At the GGA-PBE level, WNb2CN2 [P-6m2] shows a cell volume of 65.42 Å³ and a number of atoms in the cell of 6.

At the r²SCAN+rVV10 level, C₁₄H₁₃AgClN₅O₄ [P2₁/m] shows a unit cell volume (76 atoms) of 780.5 Å³ and a volume per atom of 10.27 Å³.

At the SevenNet-0 (machine-learned potential) level, SrPt2In2 [P21/m] shows a volume of the conventional unit cell of 242.0 Å³, a number of formula units Z of 2 and a volume per atom of 24.20 Å³.

At the r2SCAN meta-GGA level, Cs₂Ga₂O(BO₃)₂ [C222₁] shows a volume of the conventional unit cell of 1002 Å³ and a number of formula units Z of 4.

At the PET-OMat-S (machine-learned potential) level, Sr₂Zn₂GeSn [P6̄m2] shows a conventional cell volume of 161.8 Å³, a number of formula units Z of 1 and a volume per atom of 26.96 Å³.

According to PET-OMat-S (machine-learned potential), SnC [P4₂/mnm] has a conventional cell volume of 137.9 Å³, a number of atoms in the cell of 8 and a volume per atom of 17.24 Å³.

At the GGA-PBEsol level, Cu₅In [P6̄m2] shows a cell volume V (6 atoms) of 80.30 Å³ and a volume per atom of 13.38 Å³.

According to r²SCAN+rVV10, SrGaGeH [P3m1] has a conventional cell volume (4 atoms) of 75.56 Å³ and a volume per atom of 18.89 Å³.

According to r2SCAN meta-GGA, D024 ThPd₃ has a cell volume V (16 atoms) of 296.2 Å³.

According to r2SCAN meta-GGA, CaRuSiSe₅ [Pmmn] has a unit cell volume of 413.1 Å³ and a number of formula units Z of 2.

At the HISS level, GeSi3 [Cmme] shows a unit-cell volume of 346.1 Å³ and a number of formula units Z of 4.

At the MACE-MPA-0 (machine-learned potential) level, BiSbTe3 [P21/m] shows a cell volume V (10 atoms) of 370.2 Å³.

According to GGA-PBEsol, B11 ZrAg [P4/nmm] has a unit cell volume of 77.50 Å³, a number of formula units Z of 2 and a volume per atom of 19.38 Å³.

At the r2SCAN meta-GGA level, La3Sn7 [Cmmm] shows a cell volume of 577.2 Å³ and a number of formula units Z of 2.

At the MACE-MPA-0 (machine-learned potential) level, Pb₂SnZrO₆ [Fm3̄m] shows a unit cell volume of 576.9 Å³ and a number of formula units Z of 4.

According to GGA-PBE, RhSn2 [I4/mcm] has a volume of the unit cell of 243.0 Å³, a number of formula units Z of 4 and a volume per atom of 20.25 Å³.

At the r2SCAN meta-GGA level, Ti₂Pt₃Rh₃ [R3̄m] shows a cell volume V (hexagonal axes) of 347.8 Å³ and a number of atoms in the cell of 24.

At the vdW-DF2 level, Li2CdGeS4 [Pmn21] shows a volume of the conventional unit cell (Z = 2) of 364.5 Å³.

At the r²SCAN+rVV10 level, NiSc₂Se₅ [P3̄m1] shows a unit cell volume of 1391 Å³ and a number of formula units Z of 8.

According to LAK, Cs2FeCdC6N6 [Fm-3m] has a unit cell volume (64 atoms) of 1262 Å³.

At the r²SCAN+rVV10 level, KLiCuBr₄ [P1̄] shows a unit cell volume of 404.6 Å³, a number of atoms in the cell of 14 and a volume per atom of 28.90 Å³.

At the r2SCAN meta-GGA level, ZrNb₂CN₂ [C2/m] shows a volume of the unit cell (Z = 2) of 137.3 Å³.

At the r2SCAN meta-GGA level, Li₂HfO₃ [Cmmm] shows a volume of the conventional unit cell of 126.7 Å³ and a number of formula units Z of 2.

According to MS-PBEl, AgNi₂InSb [P3m1] has a unit cell volume of 84.45 Å³, a number of atoms in the cell of 5 and a volume per atom of 16.89 Å³.